Simulation summary

formula, symmetry, functional, remark, net magnetic moment [μB/formula unit]
Na₂CN₂, "C2/m, #12", DFT (r2SCAN), -, 0.00
CeTa3S6, P6322, DFT (r2SCAN), the magnetic order is undecided, 0.00
Na2CrO3, C2/m, r²SCAN+U, -, 0.00
LiInGeS₄, "I-4, #82", r²SCAN+rVV10, -, 0.00
K₃Na(SeS)(CO₃), "P31m, #157", DFT (r2SCAN), -, 0.00
copper zinc oxide (CuZnO₂), "Cm, #8", DFT (PBE), doubtful; another spin order may be lower, 0.56
sodium aluminum tantalum oxide (Na₃AlTa₂O₈), "Pmc2₁, #26", DFT (r2SCAN), -, 0.00
intermetallic La₃Tl, "Pm-3m, #221", DFT (r2SCAN), the magnetic order is undecided, 1.06
LaMgAg, P-62m, DFT (r2SCAN), -, 0.00
NaWF4, C2/c, DFT (r2SCAN), -, 0.00
rubidium lutetium telluride (RbLuTe₂), "P-3m1, #164", r²SCAN+rVV10, -, 0.00
lithium iron oxide (LiFeO₂), "Fd-3m, #227", PBE+U, -, 5.0
manganese tantalum oxide (Mn₄Ta₂O₉), "P-3c1, #165", r²SCAN+U, -, 0.00
W₂Si₃As₃S₄, "P-6, #174", r²SCAN+rVV10, -, 0.00
sodium aluminum oxide (Na₃Al₅O₉), "P-3m1, #164", DFT (r2SCAN), -, 0.00
iridium palladium platinum silicide (IrPd₃Pt₄Si₄), "P-43m, #215", OFR2, -, 0.00